Calculated properties

Formula  Symmetry  System  Theory  Contrast of the reflectance between polarisations at 633 nm [points]
In11Ta4F24  No. 2  wavelength: 633, thickness: 10  r²SCAN+rVV10  31